DFT results

Cu<sub>3</sub>Ag [Imma, orthorhombic] by r2SCAN → unscreened plasma energy of free electrons 8.84 eV, least unscreened plasma energy over polarisations 8.63 eV, plasmonic quality −ε1/ε2 at 633 nm 1.6, sunlight absorbed by an opaque piece 18 %, daylight through a 10 nm film 44 %, width of hyperbolic range 0.00 eV
Pd<sub>2</sub>NiAl [I4/mmm, tetragonal] by r2SCAN → unscreened plasma energy of free electrons 4.02 eV, least unscreened plasma energy over polarisations 3.40 eV, lowest plasmon 16.41 eV, plasmonic quality −ε1/ε2 at 633 nm 0.30, sunlight absorbed by an opaque piece 37 %, daylight through a 10 nm film 25 %
BaAg<sub>2</sub>Sn<sub>2</sub> [I4/mmm, tetragonal] by r2SCAN → unscreened plasma energy of free electrons 6.01 eV, least unscreened plasma energy over polarisations 3.89 eV, lowest plasmon 10.45 eV, plasmonic quality −ε1/ε2 at 633 nm 0.97, sunlight absorbed by an opaque piece 33 %, daylight through a 10 nm film 46 %
La<sub>2</sub>Au<sub>4</sub>GaGe<sub>3</sub> [P-4m2, tetragonal] by r2SCAN → unscreened plasma energy of free electrons 4.67 eV, least unscreened plasma energy over polarisations 3.79 eV, lowest plasmon 13.02 eV, sunlight absorbed by an opaque piece 42 %, daylight through a 10 nm film 23 %, width of hyperbolic range 0.00 eV
Zr3Co3Ga [Cmcm] by r2SCAN → unscreened plasma energy of free electrons 3.35 eV, least unscreened plasma energy over polarisations 2.43 eV, lowest plasmon 15.70 eV, sunlight absorbed by an opaque piece 39 %, daylight through a 10 nm film 17 %, width of hyperbolic range 0.00 eV
TiRhGa<sub>5</sub> [P4/mmm, tetragonal] by r2SCAN → unscreened plasma energy of free electrons 5.23 eV, least unscreened plasma energy over polarisations 4.13 eV, lowest plasmon 15.15 eV, sunlight absorbed by an opaque piece 44 %, daylight through a 10 nm film 21 %, width of hyperbolic range 0.00 eV
Hf2ZnIn [I4/mmm] by r2SCAN → unscreened plasma energy of free electrons 4.60 eV, least unscreened plasma energy over polarisations 3.54 eV, lowest plasmon 14.09 eV, plasmonic quality −ε1/ε2 at 633 nm 0.00, sunlight absorbed by an opaque piece 44 %, daylight through a 10 nm film 31 %
PdPtCuGa [Pmmm, orthorhombic] by r2SCAN → unscreened plasma energy of free electrons 4.53 eV, least unscreened plasma energy over polarisations 3.64 eV, plasmonic quality −ε1/ε2 at 633 nm 0.31, sunlight absorbed by an opaque piece 37 %, daylight through a 10 nm film 23 %, mean interband ε2 from 800 to 2500 nm 47
Sr2Pd6GaSn [C2/m] by r2SCAN → unscreened plasma energy of free electrons 3.51 eV, least unscreened plasma energy over polarisations 3.11 eV, lowest plasmon 9.05 eV, sunlight absorbed by an opaque piece 44 %, daylight through a 10 nm film 26 %, width of hyperbolic range 0.00 eV
YSe<sub>2</sub> [P4/nmm, tetragonal] by r2SCAN → unscreened plasma energy of free electrons 5.41 eV, least unscreened plasma energy over polarisations 0.22 eV, lowest plasmon 17.90 eV, sunlight absorbed by an opaque piece 48 %, width of hyperbolic range 1.72 eV
Mg<sub>2</sub>Au<sub>3</sub>Zn [P4/mmm, tetragonal] by r2SCAN → unscreened plasma energy of free electrons 8.16 eV, least unscreened plasma energy over polarisations 7.20 eV, plasmonic quality −ε1/ε2 at 633 nm 1.4, sunlight absorbed by an opaque piece 16 %, daylight through a 10 nm film 20 %, width of hyperbolic range 0.00 eV
Sr<sub>2</sub>Ir<sub>3</sub>PtSb<sub>4</sub> [P-4m2, tetragonal] by r2SCAN → unscreened plasma energy of free electrons 4.10 eV, least unscreened plasma energy over polarisations 2.32 eV, lowest plasmon 15.26 eV, plasmonic quality −ε1/ε2 at 633 nm 0.40, sunlight absorbed by an opaque piece 43 %, daylight through a 10 nm film 43 %